{"formula": "CaZr2TiN4", "sg": "Cmmm", "xc": "r2SCAN meta-GGA", "formation enthalpy [eV/atom]": -1.82}
{"formula": "ordered Ta0.5Nb0.5", "sg": "Pm-3m, no. 221", "xc": "DFT (PBEsol)", "average DOS within approximately ±0.2 eV of the Fermi level [states/eV per atom]": 1.447, "avg. Fermi velocity vF [10⁵ m/s]": 5.438, "G_Hill [GPa]": 51.51, "polycrystalline Young's modulus (Hill) [GPa]": 142.0, "stiffness matrix element C11 [GPa]": 273.4, "stiffness matrix element C12 [GPa]": 155.2}
{"formula": "HfZnO3", "sg": "R3c, no. 161", "xc": "DFT (PBEsol)", "total (electronic + ionic) dielectric constant": 27.5}
{"formula": "Sc3YB8", "sg": "P6/mmm, no. 191", "xc": "DFT (PBEsol)", "incompressibility [GPa]": 192}
{"formula": "Pb2InBr5", "sg": "I4/mcm", "case": "gap: HSE06, wavelength: 589, thickness: 500", "xc": "r2SCAN+rVV10", "theoretical Kane energy at the minimum direct band gap [eV]": 0.00}
{"formula": "Mg6PtO8", "sg": "Fm-3m", "xc": "r2SCAN meta-GGA", "density [g/cm^3]": 5.15, "energy of cohesion [eV/atom]": 5.10}
{"formula": "BiCs2Se6", "sg": "R-3, no. 148", "xc": "r2SCAN+rVV10", "formation enthalpy [eV/atom]": -0.66}
{"formula": "NiLiPO4", "sg": "Cmcm, no. 63", "xc": "r2SCAN+U", "Li-induced volumetric strain with respect to the empty framework [%]": 5.8, "average voltage for full Li extraction [V]": 5.06, "average lithium binding energy Eb [eV/atom]": 5.06, "energy above competing phases after complete Li removal [meV/atom]": 118, "energy above hull after full Li removal [meV/atom]": 118}
{"formula": "BaNbO2N", "sg": "Pmc21", "xc": "r2SCAN meta-GGA", "density [g/cm^3]": 6.35, "energy relative to competing phases [meV/atom]": -49, "energy of cohesion [eV/atom]": 6.33}
{"formula": "Ge8SiC", "sg": "Imm2", "xc": "r2SCAN+rVV10", "formation enthalpy [eV/atom]": 0.26}
{"formula": "SnThTl2Te4", "sg": "P2/c, no. 13", "xc": "r2SCAN+rVV10", "formation enthalpy [eV/atom]": -0.76}
{"formula": "L12 Ag3Mg", "sg": "Pm-3m, no. 221", "case": "-2.4% (001) biaxial strain, out-of-plane dimension fixed", "xc": "PET-OMat-S (machine-learned potential)", "E_strained − E_unstrained [meV/atom]": 11.50, "average in-plane stress (tensile positive) [GPa]": -4.495}
{"formula": "crystal of WS2 with arsenic doping of 10^15.3 per cm³, thermally annealed at 650 °C following 675 °C growth at anion share 0.6 under hydrogen at 10^−0.5 bar", "xc": "VASP (PBEsol with hybrid band edges)", "remark": "hydrogen from H2 or its compound with the anion, whichever gives it the lower chemical potential", "log10 hole carrier concentration (cm-3)": 15.12, "acceptor ionisation energy [eV]": 0.195, "log₁₀ of the solubility C_sol in cm⁻³": 16.22, "supersaturation Δμ [eV]": -0.197}
{"formula": "ScFeSi", "sg": "Pnma", "case": "no spin", "xc": "r2SCAN meta-GGA", "density [g/cm^3]": 4.93, "energy of cohesion [eV/atom]": 4.97, "density of states at the Fermi level [per eV per atom]": 1.12}
{"formula": "D023 Cu3Zn", "sg": "I4/mmm", "xc": "r2SCAN, for the best-conducting or the mean polarisation", "lowest plasmon energy (best-conducting or mean polarization) [eV]": 10.42}
{"formula": "EuPb", "sg": "P4/mmm", "xc": "r2SCAN meta-GGA", "formation enthalpy [eV/atom]": -0.71}